According to HSE06, the (001) surface of Y2Sc5N7 in C2/m (14.3 Å film) has a surface energy γ of 1.85 J m-2.
According to PBEsol+DMFT, TiNb5Ga2C2 in Amm2 has a long-time d-shell moment in the paramagnet (maximum over sites) of 0.110 μB, a max. d-shell μ_inst of 1.711 μB and a quasiparticle mass enhancement 1/Z of 1.107.
At the r²SCAN+U level, TlFe3(SO4)2(OH)6 in R-3m shows an effective mass of holes in the a–b plane of 1.8 m_e and a hole effective mass along the c axis of 1.2 m_e.
According to r²SCAN+rVV10, monoclinic TeSe2 in P21 has an ω_max of 230 cm⁻¹, a zone-center wavenumber νLO of the highest longitudinal mode of 227 cm⁻¹, a DOS-weighted average phonon frequency ωav of 115 cm⁻¹, a Debye temperature from the first moment of the phonon density of states of 221 K, a width of the widest forbidden frequency range between phonon bands of 24 cm⁻¹ and a vibrational zero-point energy of 21.4 meV/atom.
At the r²SCAN+rVV10 level, trigonal MgCdSeS in P3m1 shows an effective mass of holes in the a–b plane of 0.70 m_e and a hole effective mass along the c axis of 6.5 m_e.
At the r²SCAN+rVV10 level, cubic tin diselenide in Fd-3m shows a root-mean-square displacement of Sn along one axis at 0 K of 0.039 angstrom and a root-mean-square displacement of Se along one axis at 0 K of 0.043 angstrom.
According to r2SCAN, monoclinic KAg3Se2 in C2/m has a stiffness coefficient c11 of 63.9 GPa, a stiffness coefficient c12 of 23.0 GPa, a stiffness coefficient c13 of 21.6 GPa, a stiffness coefficient c22 of 64.6 GPa, a stiffness coefficient c23 of 23.9 GPa and a stiffness coefficient c33 of 41.4 GPa.
According to r2SCAN, tetragonal Ba2RhPd4Sb3 in P-4m2 has a bandgap calculated with spin–orbit coupling (SOC) of 0.00 eV.
According to r2SCAN, Ca4Au in C2/m has a V/N of 35.0 Å³ per atom.
At the r2SCAN level, tetragonal Sr2Ni3RhAs4 in P-4m2 shows a ħω_p of 3.28 eV, an rms Fermi velocity ⟨v_F²⟩^(1/2) of 3.60 ×10⁵ m/s, a bulk resistivity × electron mean free path of 20.3 ×10⁻¹⁶ Ω m², an ωp,min of 2.27 eV, a ħω_p (max) of 3.68 eV and a ρλ product along the best axis of 15.8 ×10⁻¹⁶ Ω m².
At the r²SCAN+rVV10 level, orthorhombic HoFeCo in Imma (remark: 4f moments left out) shows a maximum local moment m_max of 2.65 μB, a net magnetization of 0.78 T, an abs((N_↑ − N_↓)/(N_↑ + N_↓)) at EF of 40 % and an E(lowest non-FM order) − E(FM) of 132 meV per magnetic atom.
According to r²SCAN+rVV10, rhombohedral Li4Sc3NpTe8 in R-3m has a mean net atomic charge of Li from Bader analysis of 0.90 e, a mean net atomic charge of Sc from Bader analysis of 1.71 e, a mean net atomic charge of Np from Bader analysis of 1.63 e and a mean net atomic charge of Te from Bader analysis of -1.30 e.
At the PBEsol+U level, monoclinic Sr2YbMoO6 in P21/c shows an ωLO,max of 695 cm⁻¹.
At the HSE06 level, triclinic Na2TlHgF8 in P-1 shows a theoretical VBM–CBM gap of 2.25 eV.
At the r2SCAN level, Cu3(TeO3)Cl3 in P-1 shows a magnetic moment per atom of 0.00 μB per atom.
At the r2SCAN level, hexagonal LaMgGa in P-62m shows a shear modulus G of 37.2 GPa, an elastic modulus of 90.4 GPa, a Poisson ratio (ν) of 0.22, a theoretical density of 5.03 g cm⁻³, a bulk modulus (K) of 52.8 GPa and a universal elastic anisotropy index of 0.37.
At the r²SCAN+rVV10 shifted to the HSE06 gap level, orthorhombic K(NH3)2NH2 in C2221 shows a n(0) of 1.57, a high-frequency dielectric constant ε∞ of 2.46, a 589 nm refractive index of 1.59, a birefringence in the long-wavelength limit of 0.071, a Δn(589 nm) of 0.088 and an Abbe number Vd of 37.
According to HSE06 with spin–orbit coupling, rhombohedral InGaO2 in R-3m has a S (undoped, 300 K) of 145 uV/K, a S (undoped, 600 K) of 95 uV/K and a S (undoped, 900 K) of 66 uV/K.
At the HSE06 level, orthorhombic Cs2Li2HfPo4 in C222 shows a theoretical VBM–CBM gap of 2.14 eV.
According to PBEsol, tetragonal Cd5S3Se2 in I-4m2 (-1% uniaxial deformation along [001]) has a lowest zone-center optical phonon frequency (negative if imaginary) of 35.58 cm⁻¹.
According to r²SCAN+rVV10, CsRe3S4Br2 in P21/c has a bromine 4p occupation number per atom of 5.5 and a bromine 4p band centre (filled states only, valence band top at zero) of -1.90 eV.
According to SCAN, orthorhombic AsNO in I212121 has a V/N of 14.8 Å³ per atom.
At the r2SCAN level, monoclinic thallium molybdate in C2 shows a static dielectric constant ε0 of 19.9.
According to r2SCAN, Hf5Sn3 on an InP(001) substrate has an interface energy of -0.19 J m-2.
At the r²SCAN with spin–orbit coupling level, electrons in SrB4O7 in Pmn21 shows a maximum PF/τ at 600 K of 13 ×10¹⁰ W/(m K² s) and a maximum PF/τ at 900 K of 23 ×10¹⁰ W/(m K² s).
At the r2SCAN level, 3R-calcium digermanide shows a critical temperature Tc (Coulomb pseudopotential μ* = 0.10) of 0.00 K and a critical temperature Tc (Coulomb pseudopotential μ* = 0.16) of 0.00 K.
According to r2SCAN, tetragonal BaRh4As2 in P42/mnm has an arsenic 4p occupation number per atom of 3.6 and a normalized first moment of the occupied As 4p projected density of states about EF of -4.26 eV.
According to r2SCAN, orthorhombic TaPt2Cu in Pmmn has an ε1 at 633 nm of 9.3 and an imaginary part of the dielectric constant at a wavelength of 633 nm of 25.
According to r²SCAN with HSE06 band edges, interstitial Ir in Ir2S3 in Pbcn has a (+3/+2) charge transition level above the VBM of 0.22 eV, a (+3/+2) charge transition level below the CBM of 1.56 eV, a (+2/+1) charge transition level above the VBM of 0.47 eV, a (+2/+1) charge transition level below the CBM of 1.31 eV, a (+1/0) charge transition level above the VBM of 0.69 eV and a (+1/0) charge transition level below the CBM of 1.09 eV.
According to r²SCAN+U, trigonal AgNiScF6 in P-31c has a mean net atomic charge of Ag from Bader analysis of 0.84 e, a mean net atomic charge of Ni from Bader analysis of 1.49 e, a mean net atomic charge of Sc from Bader analysis of 2.24 e and a mean net atomic charge of F from Bader analysis of -0.76 e.
According to r2SCAN, monoclinic SrCa8Ag2 in C2/m has a silver 4d occupation number per atom of 9.9 and a normalized first moment of the occupied Ag 4d projected density of states about EF of -5.05 eV.
At the r²SCAN+U level, monoclinic AgCo2GaF8 in C2/m shows a maximum sphere-projected spin moment of 2.64 μB.